Simulation summary

MACE-MPA-0 (machine-learned potential) predicts that MoRu (space group Pm-3m, cubic) has a volume of the unit cell (2 atoms) of 29.97 Å³. DFT (r2SCAN) predicts that La3Tl (space group Pm-3m, cubic) has a cell volume of 130.2 Å³ and a number of formula units Z of 1. DFT (r2SCAN) gives CaO7Ti2Zr (space group P-1, triclinic) a unit cell volume of 507.3 Å³ and a number of atoms in the cell of 44. EAM (force field) predicts that MgNi2 (space group Fd-3m, cubic) has a volume of the unit cell of 353.8 Å³, a number of atoms in the cell of 24 and a volume per atom of 14.74 Å³. DFT (r2SCAN) predicts that FLuS (space group R-3m, rhombohedral) has a volume of the conventional unit cell (hexagonal axes, 18 atoms) of 330.1 Å³. SevenNet-l3i5 (machine-learned potential) gives MgTi4N5 (space group Immm) a unit cell volume (20 atoms) of 193.4 Å³ and a volume per atom of 9.668 Å³. DFT-PBE predicts that 18R-SZn has a unit cell volume (hexagonal axes) of 727.7 Å³ and a number of formula units Z of 18. DFT (r2SCAN) predicts that Mn3Ni (space group Fm-3m, cubic) has a unit cell volume (16 atoms) of 212.5 Å³. DFT-PBE predicts that Ti2SiO6 (space group P42/mnm) has a conventional cell volume of 175.5 Å³ and a number of atoms in the cell of 18. r²SCAN+D3(BJ) predicts that Zr2Pt2Se7Te (space group P3m1) has a conventional cell volume (12 atoms) of 287.3 Å³. r²SCAN-L gives CrCo (space group Pm-3m) (remark: doubtful) a conventional cell volume (Z = 1) of 22.81 Å³. DFT (LDA) predicts that spinel N4Sn3 has a unit-cell volume of 714.0 Å³, a number of atoms in the cell of 56 and a volume per atom of 12.75 Å³. DFT (r2SCAN) predicts that O12Rb2Sb3U (space group R-3m, rhombohedral) has a unit-cell volume (hexagonal axes, Z = 3) of 873.2 Å³. PBE+D4 predicts that Rb2SrZnF6 (space group P4/mmm) has a volume of the unit cell (10 atoms) of 185.4 Å³. DFT (r2SCAN) predicts that ordered Ba0.5Ca0.5TiO3 (space group Amm2, orthorhombic) has a unit cell volume of 254.4 Å³, a number of atoms in the cell of 20 and a volume per atom of 12.72 Å³. DFT-PBEsol gives Cd3Zn3TeS3Se2 (space group Cm) a volume of the unit cell of 583.7 Å³ and a number of formula units Z of 2. r²SCAN+U gives Mn5O8 (space group C2/m, monoclinic) a cell volume of 273.3 Å³ and a number of atoms in the cell of 26. DFT-PBEsol gives BeCd3HgS5 (space group P1, triclinic) a unit cell volume of 222.4 Å³ and a number of formula units Z of 1. PET-OMat-S (machine-learned potential) gives GePt4Te5 (space group R-3m, rhombohedral) a unit-cell volume (hexagonal axes) of 676.2 Å³ and a number of formula units Z of 3. PET-OMAD-S (machine-learned potential) gives B2PSb (space group P-4m2, tetragonal) a unit cell volume of 57.49 Å³ and a number of formula units Z of 1. PET-MAD-S 1.6 (machine-learned potential) predicts that MgZnS2 (space group P4/mmm) has a volume of the conventional unit cell of 67.80 Å³ and a number of atoms in the cell of 4. DFT (r2SCAN) predicts that HfV2Ga4 (space group I4/mmm) has a unit cell volume of 214.6 Å³, a number of atoms in the cell of 14 and a volume per atom of 15.33 Å³. DFT (r2SCAN) gives kesterite Cu2ZnSnSe4 (space group I-4) a unit-cell volume of 369.9 Å³ and a number of atoms in the cell of 16. PET-OMAD-S (machine-learned potential) gives WMo2Si6 (space group C222) a unit cell volume of 238.5 Å³, a number of atoms in the cell of 18 and a volume per atom of 13.25 Å³.